Calculated properties

r2SCAN predicts that hexagonal Al3NiY3Si2 [P-62m, No. 189] has a formation energy of -0.76 eV per atom.
r2SCAN gives hexagonal Ga6In2Mg [P6/mmm, No. 191] a wavelength (dip in reflectance) of 530 nm and a reflectance (dip in reflectance) of 70 %.
r²SCAN+rVV10 gives Ti2AlC (0001) on a ZrRu (110) substrate, lattice match 4 a work of separation of 4.17 J/m², a shortest distance across of 2.54 Å and a contact potential of 0.524 eV.
SevenNet-l3i5 (machine-learned potential) gives rhombohedral CaSrF2 [R-3m, No. 166] a bulk modulus of 35 GPa.